MnFe5 in P6/mmm / RPA@PBEsol (remark: doubtful: it includes the strain energy of another functional's geometry) / ΔH_mix from the P6/mmm end members Fe and Mn 69.35 meV atom⁻¹